Cd₃BeS₄ (I-42m), Li-for-Cd substitution (LiCd), 2a position with (x, y, z) = (0, 0, 0) by r2SCAN with HSE06 band edges => number of unpaired spins in charge state +1 0.00, number of unpaired spins in charge state 0 1, number of unpaired spins in charge state -1 0.00
Sc2MnFe3 (P63/mmc) by DFT-r2SCAN => Im ε_inter at ħω = 0.5 eV 99, Im ε_inter at ħω = 0.75 eV 60, Im ε_inter at ħω = 1 eV 35, Im ε_inter at ħω = 1.25 eV 30, Im ε_inter at ħω = 1.5 eV 27, Im ε_inter at ħω = 2 eV 22